Simulation summary

CaAgSn3 in I4mm
functional: PBEsol+U
unit-cell volume: 267.7 Å³
number of atoms in the cell: 10
volume per atom: 26.77 Å³

Mg$_{2}$HgZnSe$_{2}$S$_{2}$ in C2, #5
functional: PBEsol
unit-cell volume: 383.4 Å³
number of formula units Z: 2